According to r²SCAN with HSE06 band edges, the Va(F) defect in Zr2CaF10 (C2/c) (site 4e at 0 0.32 0.25, in the growth that favours it most) has an E_f(q = +1, E_F = E_VBM) of -5.25 eV, an E_f(q = 0, E_F = E_VBM) of 1.51 eV and an E_f(q = -1, E_F = E_VBM) of 9.45 eV.
At the r²SCAN with HSE06 band edges level, the Va(Zn) defect in ordered Mg0.25Zn0.75O (Cm) (site 2a at 0.5 0 0.49, in the growth that favours it most) (remark: further charges may be stable) shows an E_f(q = +3, E_F = E_VBM) of 4.22 eV, an E_f(q = +2, E_F = E_VBM) of 3.88 eV, an E_f(q = +1, E_F = E_VBM) of 4.55 eV, an E_f(q = 0, E_F = E_VBM) of 5.11 eV, an E_f(q = -1, E_F = E_VBM) of 5.29 eV and an E_f(q = -2, E_F = E_VBM) of 7.11 eV.
According to r²SCAN with HSE06 band edges, F on Se's site in Li8N2Se (I41md) (in the growth that favours it most) has an E_f(q = +1, E_F = E_VBM) of -0.47 eV, an E_f(q = 0, E_F = E_VBM) of 1.30 eV and an E_f(q = -1, E_F = E_VBM) of 3.90 eV.
At the r²SCAN with HSE06 band edges level, the As(i) defect in CuSrAs (P6_3/mmc) (in the growth that favours it most) (remark: further charges may be stable) shows an E_f(q = 0, E_F = E_VBM) of 1.79 eV, an E_f(q = -1, E_F = E_VBM) of 1.79 eV, an E_f(q = -2, E_F = E_VBM) of 2.54 eV and an E_f(q = -3, E_F = E_VBM) of 3.41 eV.
At the r²SCAN with HSE06 band edges level, N on S's site in Y2ZnS4 (Pnma) (site 4c at 0.41 0.25 0.27, in the growth that favours it most) shows an E_f(q = +2, E_F = E_VBM) of 1.66 eV, an E_f(q = 0, E_F = E_VBM) of 2.40 eV and an E_f(q = -1, E_F = E_VBM) of 2.78 eV.
According to r²SCAN+rVV10 with HSE06 band edges, N on As's site in Ba2Sr3As4 (P21/c) (site 4e at 0.4 0.53 0.68, in the growth that favours it most) (remark: further charges may be stable) has an E_f(q = +4, E_F = E_VBM) of 2.46 eV, an E_f(q = +2, E_F = E_VBM) of 1.66 eV and an E_f(q = 0, E_F = E_VBM) of 1.68 eV.
According to r²SCAN with HSE06 band edges, Mg on La's site in ZrCuSiAs-type LaZnAsO (P4/nmm) (in the growth that favours it most) has an E_f(q = 0, E_F = E_VBM) of 1.70 eV and an E_f(q = -1, E_F = E_VBM) of 1.71 eV.
According to r²SCAN with HSE06 band edges, the Sb(Ge) defect in CuY3GeSe7 (P6_3) (in the growth that favours it most) has an E_f(q = +1, E_F = E_VBM) of 0.36 eV, an E_f(q = 0, E_F = E_VBM) of 1.52 eV and an E_f(q = -1, E_F = E_VBM) of 2.89 eV.
According to r²SCAN+rVV10 with HSE06 band edges, the Ba(Sr) defect in Sr2BaAs2 (P-3m1) (in the growth that favours it most) has an E_f(q = +1, E_F = E_VBM) of 0.17 eV, an E_f(q = 0, E_F = E_VBM) of 0.28 eV and an E_f(q = -1, E_F = E_VBM) of 2.47 eV.
According to r²SCAN with HSE06 band edges, the Pm(Zn) defect in LN-type SnZnO3 (in the growth that favours it most) has an E_f(q = +1, E_F = E_VBM) of -1.90 eV and an E_f(q = 0, E_F = E_VBM) of 1.23 eV.
According to r²SCAN with HSE06 band edges, the Co(Hf) defect in perovskite HfSrS3 (Pnma) (in the growth that favours it most) has an E_f(q = +3, E_F = E_VBM) of -0.40 eV, an E_f(q = +2, E_F = E_VBM) of 0.05 eV, an E_f(q = +1, E_F = E_VBM) of 1.74 eV, an E_f(q = 0, E_F = E_VBM) of 2.63 eV, an E_f(q = -1, E_F = E_VBM) of 3.17 eV and an E_f(q = -2, E_F = E_VBM) of 3.89 eV.
At the r²SCAN with HSE06 band edges level, the Si(Se) defect in Cu2SiSe3 (Cc) (site 4a at 0.39 0.08 0.14, in the growth that favours it most) (remark: further charges may be stable) shows an E_f(q = -2, E_F = E_VBM) of 3.15 eV.